Formula & Space group & Case & Functional & Remark & Result & observed \\
\hline
YFe4Ge2 & P4_2/mnm & - & r2SCAN & - & density 7.15 g/cm³; energy above competing phases 65 meV/atom; cohesive energy 4.64 eV/atom; states at Fermi level 0.50 per eV per atom & - \\
Na3BiS4 & P-42_1c & - & r²SCAN+rVV10 & - & density 3.64 g/cm³; energy above competing phases 157 meV/atom; cohesive energy 3.08 eV/atom & - \\
Rb2Pt4AgTl3 & P-4m2 & - & r2SCAN & - & density 11.04 g/cm³; cohesive energy 3.44 eV/atom; states at Fermi level 0.34 per eV per atom & - \\
MnRhIr2Si2 & Pm & - & r2SCAN & - & density 11.97 g/cm³; cohesive energy 6.06 eV/atom; states at Fermi level 0.414 per eV per atom & - \\
Li2CoOS & Imm2 & - & r2SCAN & - & density 3.47 g/cm³ & - \\
Ni3Ge & Fm-3m & - & r2SCAN & - & density 9.32 g/cm³; cohesive energy 4.63 eV/atom; states at Fermi level 0.66 per eV per atom & - \\
CaRh2Si2 & I4/mmm & - & PBE & - & density 5.95 g/cm³; energy above competing phases -111 meV/atom; cohesive energy 5.47 eV/atom; states at Fermi level 0.31 per eV per atom & - \\
Cs2BrCl5 & Pmc2_1 & - & r²SCAN+rVV10 & - & density 3.25 g/cm³; energy above competing phases 6 meV/atom; cohesive energy 2.53 eV/atom & - \\
BaU2Te6 & Immm & - & PBE & - & density 7.38 g/cm³; energy above competing phases 23 meV/atom; cohesive energy 4.06 eV/atom; states at Fermi level 0.75 per eV per atom & - \\
Ba3WO6 & R-3 & - & r2SCAN & - & density 6.77 g/cm³; energy above competing phases 31 meV/atom; cohesive energy 6.02 eV/atom & - \\
Ba2SrCoO4 & C2/c & - & r²SCAN+U & - & density 5.71 g/cm³; energy above competing phases 60 meV/atom & - \\
NpReB4 & Pbam & - & r2SCAN & - & density 12.36 g/cm³; cohesive energy 6.69 eV/atom; states at Fermi level 0.30 per eV per atom & - \\
Ga15AlO16(OH)16 & P2 & - & r2SCAN & - & density 5.37 g/cm³ & - \\
ZrSiC2 & P3m1 & - & r2SCAN & - & density 4.452 g/cm³; mean distance to the nearest neighbour 1.954 Å; lattice constant a 3.378 Å; lattice constant c 5.410 Å; mean distance from the Zr site to its 4 nearest neighbours 2.142 Å & - \\
WO3 & P6mm & - & r2SCAN & - & density 6.74 g/cm³; energy above competing phases 13 meV/atom; cohesive energy 6.42 eV/atom & WO3 (P21/c): density = 7.16 g/cm³ (specific gravity), cohesive energy = 2439.8 kJ/mol (enthalpy of atomisation at 298.15 K) \\
NaAgGa2Te4 & I-4 & - & r2SCAN & - & density 5.00 g/cm³; energy above competing phases 28 meV/atom; cohesive energy 2.85 eV/atom & - \\
K2FeIO6 & Fm-3m & - & PBE & - & density 4.71 g/cm³; energy above competing phases 197 meV/atom; cohesive energy 3.62 eV/atom & - \\
RbGeSb & P6_3mc & non-spin-polarized & r²SCAN+rVV10 & - & density 4.63 g/cm³; cohesive energy 2.88 eV/atom & - \\
Rb2Cd(CO3)2 & R-3m & - & r2SCAN & - & density 4.26 g/cm³; energy above competing phases 9 meV/atom; cohesive energy 4.87 eV/atom & - \\
BaPb3F8 & Pm-3m & - & PBEsol & - & density 7.173 g/cm³; mean distance to the nearest neighbour 2.567 Å; lattice constant a 5.952 Å; mean distance from Pb to its 8 nearest neighbours 2.562 Å; mean distance from Ba to its 8 nearest neighbours 2.625 Å & - \\
SrCa4O5 & R-3m & - & r²SCAN+U & - & density 3.77 g/cm³; energy above competing phases 18 meV/atom & - \\
Mg2BeZn3 & R-3m & - & r2SCAN & - & density 4.71 g/cm³; cohesive energy 2.02 eV/atom; states at Fermi level 0.184 per eV per atom & - \\
Ti3Cd2 & P-3m1 & - & r2SCAN & - & density 6.53 g/cm³; energy above competing phases 101 meV/atom; cohesive energy 3.22 eV/atom; states at Fermi level 0.67 per eV per atom & - \\
Ba2YFe3O8 & P4/mmm & - & r²SCAN+U & - & density 6.00 g/cm³ & - \\
Ba2NiO4 & Pmn21 & - & r²SCAN+U & - & density 5.70 g/cm³; energy above competing phases 109 meV/atom & - \\
NaNb2S4 & P2/m & - & r²SCAN+rVV10 & - & density 3.98 g/cm³; cohesive energy 5.13 eV/atom; states at Fermi level 0.531 per eV per atom & - \\
BaGd2Se4 & Fd-3m & - & r2SCAN & - & density 5.25 g/cm³; energy above competing phases 127 meV/atom; cohesive energy 5.03 eV/atom & BaGd2Se4 (CaFe2O4 type, Pnma): density = 6.11 g/cm³ (pycnometry) \\
ZrTiI4 & Pmn2_1 & - & r²SCAN+rVV10 & - & density 5.68 g/cm³; energy above competing phases 25 meV/atom; cohesive energy 3.74 eV/atom & - \\
NbPt2 & Immm & - & PBEsol & doubtful & density 17.23 g/cm³ & - \\
SrS2 & I4/mcm & - & r2SCAN & - & density 3.49 g/cm³; energy above competing phases 22 meV/atom; cohesive energy 4.19 eV/atom & - \\
KYF4 & I4_1/amd & - & PBE & - & density 3.64 g/cm³; cohesive energy 5.29 eV/atom & KYF4 (phase not stated): density = 3.6 g/cm³ \\
Pr2Co3Si5 & Ibam & - & PBE & - & density 6.26 g/cm³; energy above competing phases 12 meV/atom; states at Fermi level 0.58 per eV per atom & - \\